HSEsol run on PrPt in Pnma finished: volume of the conventional unit cell (Z = 4) = 191.3 Å³
DFT (PBE) run on LiInI4 in C2 finished: volume of the conventional unit cell (Z = 6) = 2437 Å³, volume per atom = 67.69 Å³
r2SCAN+D3(BJ) run on ZnIn2 in Cmmm finished: conventional cell volume = 261.0 Å³, number of atoms in the cell = 12, volume per atom = 21.75 Å³
PET-OMat-S (machine-learned potential) run on Cd2STe in P3m1 finished: unit cell volume = 124.2 Å³, number of atoms in the cell = 4
DFT (PBEsol) run on V2MoP3 in R32 finished: cell volume (hexagonal axes) = 240.5 Å³, number of atoms in the cell = 18, volume per atom = 13.36 Å³
DFT (r2SCAN) run on Mg2BeSiBPN6 in P1 finished: volume of the unit cell = 107.2 Å³, number of formula units Z = 1
DFT (PBEsol) run on In5P3As2 in R3m finished: cell volume V (hexagonal axes, 30 atoms) = 795.1 Å³, volume per atom = 26.50 Å³
DFT (r2SCAN) run on Sn5GeSi3C in Cm finished: unit cell volume = 498.3 Å³, number of atoms in the cell = 20
SevenNet-l3i5 (machine-learned potential) run on SrPt2Cu3 in P6/mmm finished: conventional cell volume = 105.0 Å³, number of formula units Z = 1
DFT (PBEsol) run on InAl3 in Cmmm finished: unit cell volume = 149.3 Å³, number of formula units Z = 2
DFT (r2SCAN) run on NiIr5Si4 in P3m1 finished: volume of the unit cell = 137.9 Å³, number of atoms in the cell = 10
rev-vdW-DF2 run on SiC in P3m1 finished: unit cell volume (12 atoms) = 128.9 Å³, volume per atom = 10.74 Å³
DFT (PBE) run on Hf2ZrB6 in R-3m finished: unit cell volume (hexagonal axes, 27 atoms) = 272.1 Å³
r2SCAN+U run on Li2MnCr2F10 in P42nm finished: cell volume V = 333.3 Å³, number of atoms in the cell = 30, volume per atom = 11.11 Å³
SevenNet-0 (machine-learned potential) run on TiSiC2 in P63mc finished: unit cell volume = 92.77 Å³, number of formula units Z = 2, volume per atom = 11.60 Å³
DFT (r2SCAN) run on SrFe2F6 in P-31m finished: conventional cell volume (9 atoms) = 130.9 Å³, volume per atom = 14.55 Å³
r2SCAN0 run on 312 MAX phase Ti3GeC2 finished: unit-cell volume (12 atoms) = 144.2 Å³
DFT (PBE) run on B2 CoAl finished: unit cell volume = 23.32 Å³, number of formula units Z = 1
DFT (PBEsol) run on PbGe3 in P-4m2 finished: volume of the unit cell (4 atoms) = 108.1 Å³
hybrid DFT (HSE06) run on β-MgMoO4 in C2/m finished: unit cell volume (48 atoms) = 644.1 Å³
DFT (r2SCAN) run on Mg2PtH2 in I4/mmm finished: conventional cell volume (10 atoms) = 122.6 Å³
PET-OMAD-S (machine-learned potential) run on Rb2LaBiS4 in P2/m finished: unit-cell volume (8 atoms) = 230.9 Å³
DFT (r2SCAN) run on LaYZn2In2 in P-3m1 finished: volume of the conventional unit cell (6 atoms) = 145.9 Å³
DFT (PBE) run on La11Ni4In9 in Cmmm finished: volume of the conventional unit cell (48 atoms) = 1313 Å³